Computed values

- Cu1 O3 Y1 (space group Pm-3m, cubic): PBEsol+DMFT coefficient of the T-linear term in the electronic heat capacity 3.175 mJ/(mol K²)
- C1 N1 Ti2 (space group Pnnm, orthorhombic): PBEsol+DMFT coefficient of the T-linear term in the electronic heat capacity 4.112 mJ/(mol K²)
- Co4 Ga9 Sc11 (space group Cmmm, orthorhombic): r2SCAN E<sub>hull</sub> 11 meV per atom, E<sub>coh</sub> 4.28 eV atom⁻¹, N(E<sub>F</sub>) 0.48 per eV per atom, bare Sommerfeld coefficient 26.9 mJ/(mol K²), density ρ 5.42 g cm⁻³
- Ta4TiCrFe2 (space group P4/mmm), on the lattice of Ta4TiNbFe2: PBEsol+DMFT coefficient of the T-linear term in the electronic heat capacity 20.592 mJ/(mol K²)
- Ga5 Ir6 Ni1, (001) slab, t<sub>film</sub> ≈ 13 Å, surface ∥ parent {110}_cubic, outermost Ga → Al: PBEsol+DMFT coefficient of the T-linear term in the electronic heat capacity 21.28 mJ/(mol K²)
- Ga1 O6 Tb3 (space group Cmc2<sub>1</sub>, orthorhombic): r2SCAN lattice vibrational entropy at 50 K 15 J/(mol K), lattice vibrational entropy at 100 K 56 J/(mol K), lattice vibrational entropy at 200 K 142 J/(mol K), lattice vibrational entropy at 298 K 214 J/(mol K), lattice vibrational entropy at 600 K 367 J/(mol K), lattice vibrational entropy at 1000 K 489 J/(mol K)
- ordered La<sub>2</sub>Ni<sub>2</sub>GeAs<sub>0.5</sub>P<sub>0.5</sub> (space group Imm2, orthorhombic), +0.8% uniaxial deformation along [010]: PBEsol+DMFT coefficient of the T-linear term in the electronic heat capacity 8.532 mJ/(mol K²)
- Au2 Y3 Zn3 (space group Cmcm, orthorhombic): r2SCAN E<sub>hull</sub> 52 meV per atom, E<sub>coh</sub> 3.59 eV atom⁻¹, N(E<sub>F</sub>) 0.75 per eV per atom, bare Sommerfeld coefficient 14.16 mJ/(mol K²), density ρ 8.35 g cm⁻³, DFT+SOC formation energy -0.662 eV atom⁻¹
- Hf4 Nb1 Ru5 (space group P4/mmm, tetragonal): r2SCAN E<sub>hull</sub> 21 meV per atom, E<sub>coh</sub> 7.07 eV atom⁻¹, N(E<sub>F</sub>) 0.40 per eV per atom, bare Sommerfeld coefficient 9.5 mJ/(mol K²), density ρ 13.12 g cm⁻³, DFT+SOC formation energy -0.741 eV atom⁻¹
- In<sub>11</sub>Te<sub>89</sub> glass (at.%): r2SCAN+rVV10 (remark: a learned potential made the glass) phonon entropy at 300 K 6.19 k_B per atom, E<sub>ZPE</sub> 16.3 meV per atom
- Ni1 Rh4 Ti1 Zn2 (space group P4/mmm, tetragonal): r2SCAN E<sub>hull</sub> 30 meV per atom, E<sub>coh</sub> 4.79 eV atom⁻¹, N(E<sub>F</sub>) 0.22 per eV per atom, bare Sommerfeld coefficient 4.08 mJ/(mol K²), density ρ 10.09 g cm⁻³
- Y3Ni2Ge2 (space group Immm): r2SCAN E<sub>hull</sub> 43 meV per atom, E<sub>coh</sub> 4.96 eV atom⁻¹, N(E<sub>F</sub>) 0.68 per eV per atom, bare Sommerfeld coefficient 11.13 mJ/(mol K²), density ρ 6.11 g cm⁻³